{"formula": "V(C4O4)F·2H2O", "sg": "P21/c", "xc": "hybrid DFT (HSE06)", "high-frequency dielectric constant": 2.97, "refractive index n": 1.72, "n_max − n_min": 0.427, "normal-incidence reflectivity from ε∞": 0.071, "optical polarizability [Å³ per formula unit]": 15.1}
{"formula": "barium magnesium chromium oxide BaMgCr2O8", "sg": "P-3m1", "xc": "hybrid DFT (HSE06)", "high-frequency dielectric constant": 3.03, "refractive index n": 1.74, "n_max − n_min": 0.103, "normal-incidence reflectivity from ε∞": 0.073, "optical polarizability [Å³ per formula unit]": 17.9}